{"formula": "Cs2MnNiI6", "sg": "No. 164", "xc": "B3LYP", "remark": "another spin order may be lower", "total magnetic moment [μB/formula unit]": 3.0}
{"formula": "Ba3ScCoO6", "sg": "No. 167", "xc": "r²SCAN", "total magnetic moment [μB/formula unit]": 0.00}
{"formula": "V4IrNi3", "sg": "No. 166", "xc": "PBEsol", "remark": "another spin order may be lower", "total magnetic moment [μB/formula unit]": 1.16}
{"formula": "RuCo4Cu3", "sg": "No. 47", "xc": "r²SCAN", "remark": "another spin order may be lower", "total magnetic moment [μB/formula unit]": 9.22}
{"formula": "Zn14As2S17", "sg": "Cm", "xc": "r²SCAN+rVV10", "total magnetic moment [μB/formula unit]": 0.00}
{"formula": "VMn2Sn", "sg": "No. 123", "xc": "PBEsol+SOC", "remark": "doubtful; another spin order may be lower", "total magnetic moment [μB/formula unit]": 2.60}
{"formula": "FeCl2", "sg": "No. 12", "xc": "r²SCAN", "remark": "not the ground state", "total magnetic moment [μB/formula unit]": 0.00}
{"formula": "MgRuSn4", "sg": "I4/mcm", "xc": "r²SCAN", "total magnetic moment [μB/formula unit]": 0.00}
{"formula": "LiReO4", "sg": "I41/a", "xc": "r²SCAN", "total magnetic moment [μB/formula unit]": 0.00}
{"formula": "double perovskite Sr2CoTeO6", "xc": "r²SCAN+U", "total magnetic moment [μB/formula unit]": 0.00}
{"formula": "Rb3Zr2I6Br", "sg": "C2/c", "xc": "r²SCAN+rVV10", "total magnetic moment [μB/formula unit]": 0.00}
{"formula": "Mn3Co20B6", "sg": "No. 225", "xc": "r²SCAN", "total magnetic moment [μB/formula unit]": 37.57}